First-principles data

- rhombohedral Rb₆OBr₄ (space group R3̄c): DFT (PBEsol) unit cell volume (hexagonal axes) 2389 Å³, number of atoms in the cell 66
- monoclinic Si₅C₃Ge₂ (space group Cm): MACE-MPA-0 (machine-learned potential) unit cell volume 277.9 Å³, number of atoms in the cell 20, volume per atom 13.90 Å³
- trigonal V₂ZrN₃ (space group P3̄m1): DFT (PBEsol) unit cell volume (6 atoms) 57.25 Å³
- orthorhombic Sn₂Ir₃Ti₃Li₃Si (space group Imm2): AM05 unit cell volume 346.9 Å³, number of formula units Z 2
- monoclinic Cd₄LaNaP₄ (space group P2/m): DFT (PBEsol) unit cell volume (10 atoms) 223.0 Å³
- trigonal ZrMg₂S₃ (space group P3̄m1): r2SCAN+rVV10 unit cell volume (Z = 1) 104.5 Å³
- hexagonal titanium carbide (space group P6₃/mmc): PET-MAD-S 1.6 (machine-learned potential) unit cell volume (4 atoms) 48.62 Å³
- TaNbWMo (space group P4222): r2SCAN+SOC unit cell volume 267.6 Å³, number of formula units Z 4, volume per atom 16.73 Å³
- tetragonal Ti₂ScHfP₂ (space group P4mm): DFT (PBEsol) unit cell volume 94.82 Å³, number of formula units Z 1
- LiMoO2 (space group C2/m): r2SCAN+U unit cell volume 81.52 Å³, number of atoms in the cell 8
- ramsdellite-type titanium dioxide: SCAN+rVV10 unit cell volume (Z = 4) 134.9 Å³
- monoclinic AlGaIn₂Sb₄ (space group Pm): DFT (PBE) unit cell volume 266.0 Å³, number of atoms in the cell 8, volume per atom 33.25 Å³
- cubic GaMg₃As (space group Pm3̄m): DFT (PBEsol) unit cell volume 122.8 Å³, number of atoms in the cell 5, volume per atom 24.57 Å³
- FeAsSb (space group P2/m): PET-OMat-S (machine-learned potential) unit cell volume (Z = 2) 107.6 Å³
- Hf2TiNbN4 (space group Cmmm): DFT (PBE) unit cell volume 176.2 Å³, number of formula units Z 2
- rhombohedral CsO₃Cl (space group R3m): r2SCAN meta-GGA unit cell volume (hexagonal axes, Z = 3) 294.6 Å³